Simulation summary

Ba2Pt4In3Bi (P-4m2) by DFT (r2SCAN) => ε″ (interband, 3 eV) 6.7, ε″ (interband, 5 eV) 6.7